Computed values

r2SCAN+rVV10 predicts that Fm-3m Ag(100) on Fm-3m BaSe(100) (remark: this method failed a lab check: work of separation) has a separation work of 0.742 J/m².
r2SCAN+rVV10 predicts that I4/mmm In(101) on P63/mmc Ti2GaN(10-10) has a separation work of 1.44 J/m², a shortest distance across the interface of 2.52 Å and a contact potential difference V_CPD of -0.0977 eV.
r2SCAN+rVV10 gives Ag(100) (Fm-3m) on top of CdSe(10-10) (P63mc), lattice match 4 (remark: this method failed a lab check: work of separation) a separation work of 0.903 J/m².
r2SCAN+rVV10 predicts that CoAl(110) on a SrO(001) (rock salt structure) substrate (remark: this method failed a lab check: a work of adhesion's change between two substrates) has an ideal work of separation (W_sep) of 0.90 J/m², a work of adhesion (capped at twice the metal surface energy) of 0.90 J/m² and a contact angle θ of 132 degrees.
r2SCAN+rVV10 gives PrMg(110) (Pm-3m) on top of Ca3GeO(121) (Imma) (remark: this method failed a lab check: work of separation) a separation work of 1.05 J/m².
r2SCAN+rVV10 predicts that PtF4(010) (Fdd2) on top of Sc2O2S(0001) (P63/mmc) has a separation work of 0.80 J/m², a shortest distance across the interface of 2.18 Å and an interfacial dipole of 3.76 eV.
r2SCAN+rVV10 predicts that SrCO3(101) (Pnma) on top of C(100) (Fd-3m) has a separation work of 0.19 J/m², a shortest distance across the interface of 1.49 Å and an interfacial dipole of -2.33 eV.
r2SCAN+rVV10 gives NbP(101) (I41md) on top of CaIn2P2(0001) (P63/mmc), lattice match 2 (remark: this method failed a lab check: work of separation) a separation work of 1.94 J/m².